Computed values

Calculations on CdInAsS (R3m) with PET-MAD-S 1.6 (machine-learned potential) yield a lowest ω_opt(Γ) (< 0 if imaginary) of 40.45 1/cm.
With HSE, we obtain for NiSc2O (R3m) a lowest ω_opt(Γ) (< 0 if imaginary) of 145.6 1/cm.
Calculations on La2LuSe3 (P-3m1) with r²SCAN+rVV10 yield an avg. Bader vol. (La) of 23.5 Å3, an avg. Bader vol. (Lu) of 15.3 Å3 and an avg. Bader vol. (Se) of 31.0 Å3.
With r²SCAN+rVV10 and r²SCAN, we obtain for Ga2Te2S (Imm2) (remark: signs depend on the cell's orientation) a piezoelectric strain constant d15 of 8.5 pC/N, a piezoelectric strain constant d24 of 14.6 pC/N, a piezoelectric strain constant d31 of 0.9 pC/N, a piezoelectric strain constant d32 of -0.6 pC/N and a piezoelectric strain constant d33 of 3.7 pC/N.
With r²SCAN+rVV10 with HSE06 band edges, we obtain for cubic CaO (100) deposited on half-Heusler YPtSb (110), fit 2 a valence band offset Ev(CaO) − Ev(YPtSb) of -3.66 eV and a conduction band offset Ec(CaO) − Ec(YPtSb) of 1.01 eV.
Calculations on P(Ge) in Al2GeS (I-42d) (1 in every 8 substituted) with HSE yield a calculated largest Eg near the Fermi energy of 1.693 eV and a calculated gap between the highest occupied and lowest unoccupied levels of 0.000 eV.
With r²SCAN+rVV10, we obtain for the olivine-type LiScSiO4 (010) surface a valence band maximum below the vacuum level of 6.74 eV.
With r²SCAN+rVV10, we obtain for the Mg5Te4S (120) surface (I-4) a surface energy σ of 0.51 J m-2.